DFT results

Formula; Symmetry; Functional; Result
ZrW3Fe8; P3m1; r²SCAN; site-resolved magnetic moment (Zr) -0.28 μB
AgBa₃Sr₃Zn₂; P6̄2m; r²SCAN; "site-resolved magnetic moment (Ag) 0.06 μB; site-resolved magnetic moment (Zn) -0.10 μB"